DFT results

Compound  Symmetry  System  Method  Remark  Calculated band gap [eV]
tetragonal Ba₂CaI₂O₂  I4/mmm  -  r2SCAN+rVV10  -  3.53
LiCrPO4  P21/m  -  r2SCAN+U  -  2.40
C22H30FeO4  P-1  -  HSE06  -  5.12
monoclinic Na₂SnTe₄U  P2/m  -  r2SCAN+rVV10  -  0.24
monoclinic Al₂NP  Cm  uniaxially strained by -3% along [100], zero transverse strain  HSE06  -  0.97
rhombohedral CaIrRh₃Y  R3m  +1.2% shear, axes [0001] and [1-100]  LAK  -  0.00
RbKCdO2  I4mm  +1.5% biaxial strain in the (001) plane  r2SCANh  -  2.77
trigonal Hf₂S₄Se₂Sn  P3m1  -  HSE06+D3  -  1.32
ScCoBC  Pm  Pm order with 33% unlike pairs  HSE06  -  0.00
rhombohedral Br₆CsOs  R-3m  under 1 GPa pressure  LDA  -  0.00
monoclinic Au₂GeHgS₂Te₂  C2  in the unit cell of Ag₂HgGeTe₂S₂  r²SCAN  doubtful: this method may have relaxed the cell to another structure than the given one  0.97
cubic AuW₃  Pm-3n  +1.6% strain applied along the [111] axis  r2SCAN+SOC  -  0.00